{"formula": "GeP2S6", "sg": "No. 146", "case": "at 600 kelvin", "xc": "r2SCAN+rVV10", "lattice thermal conductivity [W/(m K)]": 3.0, "isotopically pure lattice thermal conductivity [W/(m K)]": 3.1, "lattice thermal conductivity in 100 nm grains [W/(m K)]": 2.2, "lattice thermal diffusivity [mm²/s]": 1.6, "isochoric heat capacity [MJ/(m³ K)]": 1.86, "heat capacity weighted anharmonic linewidth percent of frequency": 3.7}
{"formula": "ordered Ba0.75Ca0.25", "sg": "No. 225", "xc": "MACE-MPA-0 (machine-learned potential)", "energy of formation [eV/atom]": 0.02}
{"formula": "Zr4PtGa", "sg": "I422", "xc": "r2SCAN", "states at Fermi level with spin-orbit coupling [per eV per atom]": 0.84}
{"formula": "Na4Pa3NbN8", "sg": "No. 166", "xc": "r2SCAN", "hole mass (in the ab plane) [m_e]": 0.59, "hole mass (along c) [m_e]": 4.4}
{"formula": "ZrMoWO8", "sg": "No. 8", "xc": "G0W0+BSE", "binding energy of the lowest direct exciton [eV]": 0.887, "energy of the lowest bright exciton [eV]": 3.849, "refractive index at 589 nm with excitons": 2.107}
{"formula": "Ca2Pd4InSi3", "sg": "No. 115", "xc": "r2SCAN", "plasma frequency [eV]": 4.91, "rms Fermi velocity [×10⁵ m/s]": 6.02, "resistivity times mean free path [×10⁻¹⁶ Ω m²]": 13.0, "lowest plasma frequency [eV]": 4.03, "highest plasma frequency [eV]": 5.30, "resistivity times mean free path along best axis [×10⁻¹⁶ Ω m²]": 10.7}
{"formula": "burpalite (Na2CaZrSi2O7F2)", "case": "vacant F site, 4e position (0.13, 0.61, 0.52), grown under conditions most conducive to this defect", "xc": "r2SCAN with HSE06 band edges", "remark": "further charges may be stable", "formation energy with Fermi level at valence band top (charge +1) [eV]": -3.66, "formation energy with Fermi level at valence band top (charge 0) [eV]": 1.68}
{"formula": "Ca3SeC3", "sg": "No. 187", "xc": "r2SCAN", "mean electron mass [m_e]": 1.20}
{"formula": "Ga8TeSe4S3", "sg": "No. 156", "case": "neutral antisite Ga on the Se sublattice (site 2 of 4), cell size N_atoms = 48", "xc": "PBEsol+D3(BJ)", "remark": "doubtful: the moment doesn't fit the electron count, so bands are partly filled on this k-mesh", "calculated gap between filled and empty levels [eV]": 0.000}
{"formula": "C7H8Cu2N16", "sg": "No. 2", "xc": "r2SCAN+rVV10", "electrons per atom (filled shells, H 1s)": 0.7, "band centre from the valence band top (filled shells, H 1s) [eV]": -7.16}
{"formula": "Fe5Si3", "sg": "No. 193", "case": "(10-10) surface plane, top layer Si, then Fe", "xc": "r2SCAN", "moment within spheres of topmost atoms (Fe) [μB]": 2.42}
{"formula": "CdAu2F8", "sg": "No. 124", "xc": "r2SCAN", "rms displacement at 298 K (Cd, c) [Å]": 0.093, "rms displacement at 298 K (Cd, perpendicular to c) [Å]": 0.107, "rms displacement at 298 K (Au, c) [Å]": 0.104, "rms displacement at 298 K (Au, perpendicular to c) [Å]": 0.101, "rms displacement at 298 K (F, c) [Å]": 0.143, "rms displacement at 298 K (F, perpendicular to c) [Å]": 0.140}